{"compound": "Mg2NF", "space_group": "I41/amd", "method": "r²SCAN", "shear modulus [GPa]": 79, "Young's modulus [GPa]": 192}
{"compound": "Li2SrSnS4", "space_group": "I-42m", "method": "r²SCAN", "shear modulus [GPa]": 21.8, "Young's modulus [GPa]": 55.6}
{"compound": "W4Mo4C3", "space_group": "P2/m", "method": "r²SCAN", "shear modulus [GPa]": 143.1, "Young's modulus [GPa]": 373}
{"compound": "YbLuMg2", "space_group": "Fm-3m, No. 225", "method": "r²SCAN", "shear modulus [GPa]": 18, "Young's modulus [GPa]": 46}
{"compound": "CdTiTeO6", "space_group": "P6322, No. 182", "method": "r²SCAN", "shear modulus [GPa]": 32, "Young's modulus [GPa]": 90}
{"compound": "A15 Mo3Ga", "space_group": "Pm-3n", "method": "r²SCAN", "shear modulus [GPa]": 127, "Young's modulus [GPa]": 325}
{"compound": "Zr2Cd4O", "space_group": "P-3m1, No. 164", "method": "r²SCAN", "shear modulus [GPa]": 35, "Young's modulus [GPa]": 91}
{"compound": "LiV3N4", "space_group": "Cmmm, No. 65", "method": "r²SCAN", "shear modulus [GPa]": 185.5, "Young's modulus [GPa]": 442}